Calculated properties

| Compound | Space group | Theory | Result |
|---|---|---|---|
| Pt7Cu5 intermetallic | C2/m, monoclinic | DFT-PBEsol | unit cell volume 328.2 Å³; number of atoms in the cell 24 |
| Ag2CuAl | P3m1 | rev-vdW-DF2 | volume of the unit cell 62.10 Å³; number of formula units Z 1 |